Computed values

Crystal  Space group  Method  Result
MgGePAs  I2₁2₁2₁, No. 24  HSE06  unit-cell volume 371.8 Å³; number of formula units Z 4
ordered Ge₀.₂₅Si₀.₇₅  R3m, No. 160  Tersoff (force field)  unit-cell volume (hexagonal axes, 12 atoms) 247.7 Å³; volume per atom 20.64 Å³
RhGe (rhodium monogermanide)  P6₃/mmc, No. 194  PET-OMat-S (machine-learned potential)  unit-cell volume (4 atoms) 64.82 Å³
B₂PSb  I4̄2d, No. 122  vdW-DF2  unit-cell volume 246.7 Å³; number of formula units Z 4
SnAlY₂Si₂  P1̄, No. 2  AM05  unit-cell volume 122.9 Å³; number of atoms in the cell 6
ordered Sn₀.₇₅Ge₀.₂₅S  R3, No. 146  r2SCANh  unit-cell volume (hexagonal axes, 192 atoms) 4848 Å³
cubic aluminium nitride  F4̄3m, No. 216  vdW-DF-cx  unit-cell volume 85.11 Å³; number of atoms in the cell 8
In2AsBi  I-42d  WC  unit-cell volume (16 atoms) 531.9 Å³; volume per atom 33.25 Å³
body-centered cubic molybdenum  -  r2SCAN  unit-cell volume 31.27 Å³; number of atoms in the cell 2
Ca₃WO₆ (tricalcium tungstate)  R3̄, No. 148  r2SCAN  unit-cell volume (hexagonal axes, Z = 6) 832.2 Å³; volume per atom 13.87 Å³
NbNaRb₂O₄  I4̄2m, No. 121  PBEsol  unit-cell volume 331.1 Å³; number of atoms in the cell 16
RuSrBa₂O₆  Fm3̄m, No. 225  r2SCAN  unit-cell volume (Z = 4) 624.0 Å³
MgZn3Se4  P-43m  r2SCAN  unit-cell volume 188.6 Å³; number of formula units Z 1
SnTiSr₂O₆  I4/m, No. 87  PBE  unit-cell volume 258.5 Å³; number of atoms in the cell 20
Mn2Ni4MgSi  R-3m  PBEsol  unit-cell volume (hexagonal axes) 281.7 Å³; number of formula units Z 3
Mo₂ZrSe₈  P3̄m1, No. 164  GFN1-xTB (tight binding)  unit-cell volume 304.1 Å³; number of formula units Z 1; volume per atom 27.65 Å³
Zr2N  P42/mnm  SevenNet-0 (machine-learned potential)  unit-cell volume (6 atoms) 98.30 Å³; volume per atom 16.38 Å³
FeN₃O₃Br  P6₃mc, No. 186  rVV10  unit-cell volume 280.8 Å³; number of atoms in the cell 16; volume per atom 17.55 Å³
SrMn4Sb5  P-6m2  r2SCAN  unit-cell volume 244.5 Å³; number of formula units Z 1
Ru4GeC3  R3m  PBE  unit-cell volume (hexagonal axes) 310.6 Å³; number of atoms in the cell 24
Sc₂YN₃  Immm, No. 71  r2SCAN  unit-cell volume (Z = 2) 150.1 Å³; volume per atom 12.51 Å³
Sr3CdIn6Sn4  Immm  r2SCAN+rVV10  unit-cell volume 798.6 Å³; number of formula units Z 2
AgPS₂  P4mm, No. 99  PBEsol  unit-cell volume (4 atoms) 71.47 Å³
CaPt3Ge2  Imma  r2SCAN  unit-cell volume (Z = 4) 434.9 Å³
CdCa₂O₃  P3̄m1, No. 164  r2SCAN  unit-cell volume 80.76 Å³; number of formula units Z 1; volume per atom 13.46 Å³
AlNbO₄ (aluminium niobate)  F4̄3m, No. 216  PBEsol  unit-cell volume (24 atoms) 568.0 Å³
Pb₂SnGe₂Si  Cm, No. 8  r2SCAN  unit-cell volume (12 atoms) 358.2 Å³
SrBa  P6̄m2, No. 187  HSE06  unit-cell volume 125.4 Å³; number of formula units Z 1
Sn₅AlK  C2, No. 5  r2SCAN+rVV10  unit-cell volume (14 atoms) 454.0 Å³; volume per atom 32.43 Å³
Ni2BeSi2  P-3m1  r2SCAN  unit-cell volume 56.05 Å³; number of formula units Z 1
ilmenite-type ZnSiO3  R-3  HSE06  unit-cell volume (hexagonal axes, 30 atoms) 270.1 Å³
InNiPr  P6̄2m, No. 189  r2SCAN  unit-cell volume 195.5 Å³; number of formula units Z 3